Computed values

compound  space group  method  cell volume per atom [A^3/atom]
PtS4Sb2  #14  r2SCAN+rVV10  23.4